Computed values

normal spinel magnesium gallate by PBE => me* 0.29 m_0
vanadium monoxide (#12), double counting: fixed, kelvin: 600 by PBEsol+DMFT at 600 K with a fixed double counting => minimum of the magnetic-ion character at the VBM and at the CBM (DMFT, 0 if gapless or if the gap is set by a wide band) 0.0 %
InGa2N3 (#156) by mBJ => mh* (harmonic average over directions) 0.502 m_0
Y3V2N6 (#139) by phonons alone in r²SCAN, at 300 K => electronic mean free path ℓ at T = 300 K calculated with r²SCAN 4.9 nm